Computed values

With r²SCAN, we obtain for ZrNbP (Pnma) a total magnetic moment per formula unit of 0.00 Bohr magnetons.